Computed values

With a learned potential, quasi-harmonic to first order, on a structure that the potential relaxed and DFT didn't, we obtain for PrMgCu2 (P63/mmc) a mean linear thermal expansion at 300 K by a learned potential of 15.9 10⁻⁶/K, a mean Grüneisen parameter at 300 K by a learned potential of 1.56, a thermal pressure coefficient at 300 K by a learned potential of 3.16 MPa/K, a thermal expansion along a at 300 K by a learned potential of 20.5 10⁻⁶/K, a thermal expansion along b at 300 K by a learned potential of 20.5 10⁻⁶/K and a thermal expansion along c at 300 K by a learned potential of 6.7 10⁻⁶/K.